Calculated properties

## BrIZr (R3m, No. 160)
r2SCAN results
cell volume V (hexagonal axes, 9 atoms): 263.8 Å³

## Ge2Se3Sr (Immm, No. 71)
LDA results
cell volume V: 286.2 Å³
number of formula units Z: 2

## Al2Au5Ca2 (P4/mmm, No. 123)
r2SCAN results
cell volume V: 182.8 Å³
number of atoms in the cell: 9

## Ba2YInSe5 (Cmc21)
PBEsol results
cell volume V (36 atoms): 1039 Å³
volume per atom: 28.87 Å³

## HgSe2Te2Zn3 (Amm2, No. 38)
MACE-MPA-0 (machine-learned potential) results
cell volume V: 455.2 Å³
number of formula units Z: 2

## GeLiMgPt (F-43m, No. 216)
r2SCAN results
cell volume V: 237.9 Å³
number of formula units Z: 4

## GaBi (Pm-3m)
PBEsol results
cell volume V (Z = 1): 49.08 Å³

## O12PbRb4U3 (Im-3m, No. 229)
r2SCAN results
cell volume V: 678.4 Å³
number of formula units Z: 2
volume per atom: 16.96 Å³

## TaBi2SbO10 (P4mm)
WC results
remark: doubtful: it relaxed to a cell whose proportions differ from the given one's by over 8%
cell volume V (Z = 1): 313.0 Å³
volume per atom: 22.35 Å³

## ScIn3Zn2N2 (Amm2)
PBEsol results
cell volume V: 264.0 Å³
number of formula units Z: 2
volume per atom: 16.50 Å³

## Ca3Ge3Sr2 (I-42m, No. 121)
r2SCAN results
cell volume V: 948.5 Å³
number of formula units Z: 4
volume per atom: 29.64 Å³

## Ta3Re (Fm-3m)
r2SCAN results
cell volume V: 270.4 Å³
number of formula units Z: 4
volume per atom: 16.90 Å³

## InTh3 (Pm-3m, No. 221)
PBE results
cell volume V (Z = 1): 121.9 Å³

## CdCeNi (P-62m, No. 189)
SG4 results
cell volume V (9 atoms): 178.0 Å³

## Pd2Ru3Sc6 (Immm, No. 71)
r2SCAN results
cell volume V: 396.4 Å³
number of formula units Z: 2

## Bi2S2Se (R-3m, No. 166)
rev-vdW-DF2 results
cell volume V (hexagonal axes, Z = 3): 412.5 Å³
volume per atom: 27.50 Å³

## CaCuGe (P6_3/mmc, No. 194)
HISS results
remark: doubtful: it relaxed to a cell whose proportions differ from the given one's by over 8%
cell volume V: 125.1 Å³
number of atoms in the cell: 6

## Cu3AsS4 (P-43m)
PBEsol results
cell volume V (8 atoms): 142.8 Å³

## CsLaTe2 (P6_3/mmc, No. 194)
PBEsol results
cell volume V (8 atoms): 332.7 Å³

## O7Rh2Sr3 (I4/mmm, No. 139)
r2SCAN results
cell volume V (24 atoms): 313.2 Å³
volume per atom: 13.05 Å³

## Li2O6WZr (R3, No. 146)
PBEsol results
cell volume V (hexagonal axes): 320.4 Å³
number of atoms in the cell: 30
volume per atom: 10.68 Å³

## O6Ti2U (C2/m, No. 12)
r2SCAN results
cell volume V: 225.0 Å³
number of formula units Z: 2

## GaN3Sc2 (C2/m, No. 12)
r2SCAN+D3(BJ)-ATM results
cell volume V (Z = 4): 256.4 Å³

## Ir2Sn2Sr (P4/nmm, No. 129)
r2SCAN results
cell volume V (10 atoms): 222.2 Å³

## Lu2O3 (Pnma, No. 62)
r2SCAN results
cell volume V (Z = 4): 238.6 Å³

## GeTh2 (I4/mcm, No. 140)
PBEsol results
cell volume V: 320.7 Å³
number of formula units Z: 4

## BaP2Pt3Zn2 (P-3m1, No. 164)
r2SCAN results
cell volume V (Z = 1): 166.8 Å³

## BaIr2Pd (R3m, No. 160)
r2SCAN results
cell volume V (hexagonal axes, Z = 3): 279.3 Å³
volume per atom: 23.27 Å³

## H2MgMnO4 (C2/c, No. 15)
PBE results
cell volume V: 292.2 Å³
number of formula units Z: 4

## Ga2Ir3Zn (P4/mmm, No. 123)
PBEsol results
cell volume V (Z = 1): 81.48 Å³

## Ni2RhSb2Te2 (P-3m1, No. 164)
r2SCAN results
cell volume V (Z = 1): 149.2 Å³

## MgN5Zr4 (C2/m, No. 12)
r2SCAN results
cell volume V (20 atoms): 235.6 Å³
volume per atom: 11.78 Å³